PET-OMat-S (machine-learned potential) gives α-Si3N4 in P31c, No. 159 a conventional cell volume (Z = 4) of 298.7 Å³.
r²SCAN-L gives InAl5As3Bi3 in P3m1, No. 156 a conventional cell volume of 340.1 Å³ and a number of atoms in the cell of 12.
PET-OMat-S (machine-learned potential) predicts that NaTaO3 in R3c, No. 161 has a conventional cell volume (hexagonal axes, Z = 6) of 366.8 Å³.
HSE06+D3 predicts that AsS2 in C2/m, No. 12 has a conventional cell volume of 249.7 Å³, a number of formula units Z of 4 and a volume per atom of 20.81 Å³.
r2SCAN meta-GGA gives CoMn2S4 in C2/m a conventional cell volume (Z = 2) of 230.3 Å³ and a volume per atom of 16.45 Å³.
r²SCAN+U gives Y2NiSiO6 in Pna21 a conventional cell volume (40 atoms) of 489.6 Å³ and a volume per atom of 12.24 Å³.
r²SCAN+rVV10 predicts that CsTi9N12 in C2/m, No. 12 has a conventional cell volume of 576.0 Å³, a number of atoms in the cell of 44 and a volume per atom of 13.09 Å³.
r²SCAN+U gives GaMo2O6 in Pc a conventional cell volume (Z = 2) of 196.2 Å³.
r2SCAN meta-GGA gives Tl4SiO4 in I-4, No. 82 a conventional cell volume of 399.4 Å³ and a number of formula units Z of 2.
DFT-LDA gives Na3Ga in P4/mmm, No. 123 a conventional cell volume of 106.2 Å³ and a number of atoms in the cell of 4.
HSE12s gives SrPtSn2Si in I4mm, No. 107 a conventional cell volume (Z = 2) of 231.7 Å³ and a volume per atom of 23.17 Å³.
r²SCAN+rVV10 predicts that Nb5Co in Cmmm, No. 65 has a conventional cell volume (12 atoms) of 200.5 Å³ and a volume per atom of 16.71 Å³.
r2SCAN meta-GGA predicts that MgSiF6 in P312, No. 149 has a conventional cell volume of 429.6 Å³, a number of atoms in the cell of 40 and a volume per atom of 10.74 Å³.
r2SCAN meta-GGA predicts that FeCr3S6 in I41/amd has a conventional cell volume (80 atoms) of 1464 Å³ and a volume per atom of 18.30 Å³.
GGA-PBEsol predicts that SrAgZnGe2 in I-4m2, No. 119 has a conventional cell volume of 202.6 Å³, a number of atoms in the cell of 10 and a volume per atom of 20.26 Å³.
r2SCAN meta-GGA gives Ca3Hf7C7O3 in P4/mmm, No. 123 a conventional cell volume of 257.0 Å³ and a number of atoms in the cell of 20.
r2SCAN meta-GGA predicts that Mo6ZnP in Pm-3 has a conventional cell volume of 116.6 Å³ and a number of formula units Z of 1.
r2SCAN meta-GGA gives ZrRh4Al3 in R-3m a conventional cell volume (hexagonal axes, 24 atoms) of 346.1 Å³.
HSEsol gives AgAlGeTe4 in I-4, No. 82 a conventional cell volume of 423.9 Å³, a number of atoms in the cell of 14 and a volume per atom of 30.28 Å³.
r2SCAN meta-GGA gives Li2HfWO6 in R-3 a conventional cell volume (hexagonal axes, Z = 3) of 321.9 Å³.
r2SCAN meta-GGA predicts that zincblende InSb has a conventional cell volume (8 atoms) of 281.7 Å³ and a volume per atom of 35.22 Å³.
rev-vdW-DF2 gives GeH in P-3m1 a conventional cell volume (4 atoms) of 70.62 Å³ and a volume per atom of 17.65 Å³.
PET-OMAD-S (machine-learned potential) predicts that ZrN in P63/mmc, No. 194 has a conventional cell volume (Z = 2) of 46.93 Å³.
SCAN predicts that NaCuC2 in P4/mmm, No. 123 has a conventional cell volume of 67.53 Å³ and a number of formula units Z of 1.
GGA-PBEsol gives RbCsPtI6 in F-43m, No. 216 a conventional cell volume (Z = 4) of 1410 Å³ and a volume per atom of 39.17 Å³.
LAK predicts that NiAs-type PtSn in P63/mmc, No. 194 has a conventional cell volume (Z = 2) of 85.40 Å³ and a volume per atom of 21.35 Å³.
r²SCAN+rVV10 predicts that ThNF in R-3m, No. 166 has a conventional cell volume (hexagonal axes) of 279.9 Å³, a number of formula units Z of 6 and a volume per atom of 15.55 Å³.
DFT-LDA predicts that cubic Li3Bi in Fm-3m has a conventional cell volume (16 atoms) of 282.0 Å³.
HSE06 hybrid DFT predicts that SrCa(O2)2 in I41/a has a conventional cell volume of 331.7 Å³, a number of atoms in the cell of 24 and a volume per atom of 13.82 Å³.
r2SCAN meta-GGA gives AgCuIn2Se2S2 in P1, No. 1 a conventional cell volume (8 atoms) of 195.7 Å³.
GGA-PBEsol gives SrZnGa3 in Fmm2, No. 42 a conventional cell volume (Z = 4) of 400.8 Å³.
PET-OMat-S (machine-learned potential) gives Ru2ZnSi in P4/mmm, No. 123 a conventional cell volume (Z = 1) of 52.94 Å³.